Ir2Zn5 (C2/c) by r2SCAN → plasma frequency 4.11 eV, rms Fermi velocity 6.88 ×10⁵ m/s, resistivity times mean free path 21.0 ×10⁻¹⁶ Ω m², lowest plasma frequency 3.18 eV, highest plasma frequency 4.59 eV, resistivity times mean free path along best axis 17.3 ×10⁻¹⁶ Ω m²
orthorhombic Ta$_5$Nb$_6$W (Immm) by r2SCAN → plasma frequency 7.21 eV, rms Fermi velocity 5.47 ×10⁵ m/s, resistivity times mean free path 5.51 ×10⁻¹⁶ Ω m², lowest plasma frequency 6.52 eV, highest plasma frequency 7.98 eV, resistivity times mean free path along best axis 4.50 ×10⁻¹⁶ Ω m²
hexagonal Ti$_5$AuSb$_3$ (P6$_3$/mcm) by r2SCAN → plasma frequency 2.42 eV, rms Fermi velocity 3.08 ×10⁵ m/s, resistivity times mean free path 27.6 ×10⁻¹⁶ Ω m², lowest plasma frequency 2.08 eV, highest plasma frequency 2.98 eV, resistivity times mean free path along best axis 19.7 ×10⁻¹⁶ Ω m²
monoclinic Fe$_2$PS$_3$ (Pm) by r2SCAN → plasma frequency 1.25 eV, rms Fermi velocity 3.01 ×10⁵ m/s, resistivity times mean free path 99.8 ×10⁻¹⁶ Ω m², lowest plasma frequency 0.74 eV, highest plasma frequency 1.71 eV, resistivity times mean free path along best axis 61.2 ×10⁻¹⁶ Ω m²